Simulation summary

DFT (PBEsol) gives Bi₂Y₈TeS₅ (Immm) a unit cell volume of 765.7 Å³, a number of atoms in the cell of 32 and a volume per atom of 23.93 Å³. DFT (PBEsol) predicts that NbTa3O8 (Cm) has a volume of the conventional unit cell of 309.0 Å³, a number of formula units Z of 2 and a volume per atom of 12.87 Å³. DFT (PBEsol) gives Rh₃AsP (I2₁2₁2₁) a unit cell volume (Z = 4) of 287.2 Å³ and a volume per atom of 14.36 Å³. DFT (PBEsol) predicts that CuSc₃Mg₂ (P4/mmm) has a unit cell volume (6 atoms) of 124.5 Å³. DFT-LDA predicts that Zr₂PbSrO₆ (Pmm2) has a volume of the unit cell of 139.3 Å³ and a number of atoms in the cell of 10. PET-OMat-S (machine-learned potential) gives CuPtV₂Sc₂ (P4/mmm) a unit cell volume (6 atoms) of 100.4 Å³. DFT (PBEsol) predicts that Cd₂SiGePAs₃ (P1) has a cell volume V of 188.7 Å³ and a number of formula units Z of 1. r²SCAN+rVV10 predicts that Zn₂MgSe₃ (Imm2) has a volume of the conventional unit cell of 283.3 Å³ and a number of formula units Z of 2. r²SCAN+U gives FeNdBa₂O₅ (P2₁/m) a conventional cell volume (Z = 2) of 310.5 Å³. HSE06 hybrid DFT predicts that sodium bromide (P4₂/mnm) has a unit cell volume (Z = 4) of 297.9 Å³. HSE06 hybrid DFT predicts that InFe₃O₆ (Pc) has a cell volume V of 213.6 Å³ and a number of formula units Z of 2. DFT (PBEsol) gives Ba₄SeS₅ (Cm) a conventional cell volume of 571.8 Å³, a number of formula units Z of 2 and a volume per atom of 28.59 Å³. r2SCAN meta-GGA gives Ti₂PbO₆ (Pbcn) a conventional cell volume (36 atoms) of 405.0 Å³. DFT-LDA predicts that BiSbSTe₂ (R3m) has a unit cell volume (hexagonal axes, 15 atoms) of 429.4 Å³ and a volume per atom of 28.63 Å³. DFT (PBEsol) predicts that InNaTe₂ (I4/mcm) has a cell volume V (Z = 4) of 478.3 Å³. r2SCAN meta-GGA predicts that SnHfRh₂ (I4/mmm) has a conventional cell volume of 134.3 Å³ and a number of atoms in the cell of 8. r²SCAN+U predicts that Cs₂GeVF₆ (Fm3̄m) has a cell volume of 676.4 Å³, a number of formula units Z of 4 and a volume per atom of 16.91 Å³. PET-OMat-S (machine-learned potential) predicts that mercury(II) telluride (F4̄3m) has a volume of the conventional unit cell (8 atoms) of 296.6 Å³. DFT (PBEsol) gives InGaAl2P4 (I-42m) a unit cell volume of 343.4 Å³ and a number of formula units Z of 2. vdW-DF2 gives Mo₂WS₅Te (P3m1) a cell volume V of 192.1 Å³, a number of atoms in the cell of 9 and a volume per atom of 21.35 Å³. WC predicts that tetragonal SrHfO3 (I4/mcm) has a unit cell volume (20 atoms) of 270.7 Å³. DFT (PBEsol) predicts that MoTa₅ (P4/mmm) has a unit-cell volume (6 atoms) of 103.2 Å³. GFN1-xTB (tight binding) predicts that tungsten(VI) sulfide (P6/mmm) has a unit cell volume of 331.7 Å³, a number of formula units Z of 3 and a volume per atom of 27.64 Å³. DFT (PBEsol) gives HgZn₂S₃ (I2₁2₁2₁) a cell volume V of 453.7 Å³ and a number of formula units Z of 4.